With r²SCAN+rVV10, we obtain for C<sub>10</sub>H<sub>5</sub>ClO<sub>3</sub> (No. 2) an electrons per atom (filled shells, Cl 3p) of 5.1 and a band centre from the valence band top (filled shells, Cl 3p) of -3.56 eV.

With r2SCAN meta-GGA, we obtain for Na<sub>2</sub>YMoO<sub>4</sub>(PO<sub>4</sub>) (No. 73) an electrons per atom (filled shells, Y 4d) of 1.1, a band centre from the valence band top (filled shells, Y 4d) of -2.85 eV, an electrons per atom (filled shells, Mo 4d) of 3.4, a band centre from the valence band top (filled shells, Mo 4d) of -3.23 eV, an electrons per atom (filled shells, P 3p) of 1.0 and a band centre from the valence band top (filled shells, P 3p) of -4.66 eV.

Calculations on Fe<sub>2</sub>SbSe<sub>3</sub> (No. 6) with r2SCAN meta-GGA yield an electrons per atom (filled shells, Fe 3d) of 6.5, a band centre from the Fermi level (filled shells, Fe 3d) of -3.21 eV, an electrons per atom (filled shells, Sb 5s) of 1.8, a band centre from the Fermi level (filled shells, Sb 5s) of -9.37 eV, an electrons per atom (filled shells, Sb 5p) of 3.1 and a band centre from the Fermi level (filled shells, Sb 5p) of -3.46 eV.

Calculations on Y<sub>5</sub>AgTe<sub>4</sub> (No. 87) with r²SCAN+rVV10 yield an electrons per atom (filled shells, Te 5p) of 4.5 and a band centre from the Fermi level (filled shells, Te 5p) of -4.27 eV.

Calculations on Sr3NiPtO6 (R-3c) with r²SCAN+U yield an electrons per atom (filled shells, Ni 3d) of 8.2, a band centre from the valence band top (filled shells, Ni 3d) of -3.46 eV, an electrons per atom (filled shells, Pt 5d) of 7.6, a band centre from the valence band top (filled shells, Pt 5d) of -3.82 eV, an electrons per atom (filled shells, O 2p) of 5.2 and a band centre from the valence band top (filled shells, O 2p) of -2.78 eV.

With r2SCAN meta-GGA, we obtain for BaSr<sub>2</sub>In<sub>2</sub>O<sub>6</sub> (No. 139) an electrons per atom (filled shells, O 2p) of 5.2 and a band centre from the valence band top (filled shells, O 2p) of -1.59 eV.

With r2SCAN meta-GGA, we obtain for Hf<sub>3</sub>Ti<sub>3</sub>CoTe<sub>2</sub> (No. 189) an electrons per atom (filled shells, Hf 5d) of 3.2, a band centre from the Fermi level (filled shells, Hf 5d) of -2.15 eV, an electrons per atom (filled shells, Ti 3d) of 3.0, a band centre from the Fermi level (filled shells, Ti 3d) of -1.56 eV, an electrons per atom (filled shells, Co 3d) of 7.9 and a band centre from the Fermi level (filled shells, Co 3d) of -2.20 eV.

With r²SCAN+rVV10, we obtain for SrGdAuTe<sub>3</sub> (No. 63) an electrons per atom (filled shells, Gd 5d) of 2.0, an electrons per atom (filled shells, Gd 4f) of 7.1, a band centre from the valence band top (filled shells, Gd 4f) of -5.68 eV, an electrons per atom (filled shells, Au 5d) of 9.8, a band centre from the valence band top (filled shells, Au 5d) of -4.34 eV and an electrons per atom (filled shells, Te 5s) of 1.8.